monoclinic Zn2Si2BN5 (P21) (compare: mixture) was studied in PBEsol against the same mixture, where its energy in PBEsol above the mixture of its competing phases equals 114 meV per atom.
triclinic CdBiNa3O5 (P-1) (compare: mixture) was studied in PBEsol against the same mixture, where its energy in PBEsol above the mixture of its competing phases equals -1 meV per atom.
tetragonal Zn2Pd2Sr (I4/mmm) (compare: mixture) was studied in PBEsol against the same mixture, where its energy in PBEsol above the mixture of its competing phases equals 67 meV per atom.
Within PBEsol against the same mixture, triclinic Cr2Li2Si2O11 (P1) (compare: mixture) is found to have an energy in PBEsol above the mixture of its competing phases of 11 meV per atom.
tetragonal Bi2IrRhTi2 (P-4m2) (compare: mixture) was studied in PBEsol against the same mixture, where its energy in PBEsol above the mixture of its competing phases equals 63 meV per atom.